- o-LiBH₄: PBE+D3 unit-cell volume 191.0 Å³, number of formula units Z 4
- monoclinic BaSiBO₄F [P2₁/c, no. 14]: r2SCAN cell volume 430.4 Å³, number of atoms in the cell 32, volume per atom 13.45 Å³
- orthorhombic Y₃Pt₃Sn [Cmcm, no. 63]: MACE-MPA-0 (machine-learned potential) unit-cell volume (Z = 4) 642.4 Å³
- ScAgTe2 [P-3m1]: r2SCAN volume of the conventional unit cell (4 atoms) 106.1 Å³
- tetragonal ordered Sn₀.₅Si₀.₅O₂ [I4̄, no. 82]: PBEsol+D3(BJ) unit-cell volume (12 atoms) 202.0 Å³
- Sc3ZrO [Cm]: optPBE-vdW volume of the unit cell 384.1 Å³, number of formula units Z 4
- AgIn2 [Fm-3m]: PET-OMAD-S (machine-learned potential) volume of the conventional unit cell (Z = 4) 281.0 Å³
- orthorhombic Nb₃Ru₄Sn [Pmma, no. 51]: r2SCAN conventional cell volume (Z = 2) 254.9 Å³
- trigonal CuSn₂Sb₃ [P3m1, no. 156]: r2SCAN+rVV10 unit cell volume 165.1 Å³, number of atoms in the cell 6
- tetragonal KLiSe [P4/nmm, no. 129]: rSCAN volume of the conventional unit cell 146.0 Å³, number of formula units Z 2
- B2 ScIr [Pm3̄m, no. 221]: revPBE+D3 cell volume 31.98 Å³, number of formula units Z 1
- rock-salt ZrN [Fm-3m]: r2SCAN+D3(BJ)-ATM cell volume (Z = 4) 95.84 Å³
- cubic ordered Cs₀.₅Rb₀.₅VN₂ [F4̄3m, no. 216]: HSE06 volume of the conventional unit cell (32 atoms) 560.2 Å³
- Hf2Zr3N5 [I4/mmm]: LDA volume of the unit cell 228.9 Å³, number of formula units Z 2
- Ga2InN3 [R3]: PET-MAD-S 1.6 (machine-learned potential) volume of the unit cell (hexagonal axes, Z = 6) 457.2 Å³
- monoclinic Ti₉In₃O₂ [C2/m, no. 12]: r2SCAN unit cell volume 438.2 Å³, number of formula units Z 2, volume per atom 15.65 Å³
- trigonal CdHgZnTe₃ [P3m1, no. 156]: MACE-MPA-0 (machine-learned potential) unit-cell volume 206.6 Å³, number of atoms in the cell 6
- hexagonal Ti₆AlCdP [P6̄2c, no. 190]: PBEsol unit cell volume (18 atoms) 294.3 Å³
- rhombohedral ordered Cd₀.₅Zn₀.₅Se₀.₅Te₀.₅ [R3m, no. 160]: LDA volume of the conventional unit cell (hexagonal axes) 333.3 Å³, number of atoms in the cell 12, volume per atom 27.77 Å³
- tetragonal Ga₃PAs₂ [I4̄m2, no. 119]: LDA unit cell volume 258.6 Å³, number of atoms in the cell 12, volume per atom 21.55 Å³
- CdInAsS [Pca21]: r2SCANh unit cell volume (16 atoms) 428.2 Å³
- trigonal Co₁₉Ir₅ [P3̄m1, no. 164]: r2SCAN volume of the unit cell (24 atoms) 284.9 Å³
- LiMoN2 [P63/mmc]: r2SCAN cell volume 76.00 Å³, number of atoms in the cell 8
- orthorhombic Ni₃Pt₄In [Pmma, no. 51]: r2SCAN volume of the conventional unit cell (Z = 2) 228.6 Å³
- tetragonal NiTi [I4/mmm, no. 139]: PET-OMat-S (machine-learned potential) conventional cell volume 433.3 Å³, number of formula units Z 16
- tetragonal Li₂PbGeSe₄ [I4̄, no. 82]: PBEsol unit cell volume (Z = 2) 437.4 Å³
- rhombohedral CsInBr₃ [R3̄, no. 148]: r2SCAN unit cell volume (hexagonal axes) 1147 Å³, number of atoms in the cell 30
- Ag4Cu5 [C2/m]: PET-OMat-S (machine-learned potential) unit cell volume 261.1 Å³, number of formula units Z 2
- trigonal ordered ZrS₁.₅Se₀.₅ [P3m1, no. 156]: vdW-DF-cx cell volume V 135.3 Å³, number of atoms in the cell 6
- MnCrF6 [P-1]: r2SCAN+U unit cell volume (8 atoms) 94.96 Å³
- face-centered cubic Ti: r2SCAN cell volume V (4 atoms) 69.38 Å³, volume per atom 17.34 Å³
- rhombohedral SrZrO₃ [R3̄c, no. 167]: LDA unit cell volume (hexagonal axes, Z = 6) 403.6 Å³